According to HSEsol, RbHgAuI6 (I-4m2, no. 119) has a unit cell volume of 872.5 Å³ and a number of atoms in the cell of 18.

At the HSE06+D3 level, Ag2PtO2 (Immm, no. 71) shows a unit cell volume of 134.9 Å³ and a number of atoms in the cell of 10.

According to r²SCAN, Ba2Au2Ge (Cmcm, no. 63) has a unit cell volume of 616.2 Å³ and a number of atoms in the cell of 20.

According to r2SCAN+rVV10, Ra(PF6)2 (P-4m2) has a unit cell volume of 231.0 Å³ and a number of atoms in the cell of 15.

At the HSE06 level, Tl2AuI3Br2 (P-1, no. 2) shows a unit cell volume of 327.3 Å³, a number of atoms in the cell of 8 and a volume per atom of 40.92 Å³.

At the r2SCAN+D4 level, (S4)(PF6)2 (P-1, no. 2) shows a unit cell volume (18 atoms) of 251.5 Å³.

At the MACE-MPA-0 (machine-learned potential) level, In2AlP3 (P3m1, no. 156) shows a unit cell volume (Z = 2) of 295.2 Å³.

According to PET-OMAD-S (machine-learned potential), Cu5PdSn2 (I4/mmm) has a unit cell volume of 227.2 Å³ and a number of formula units Z of 2.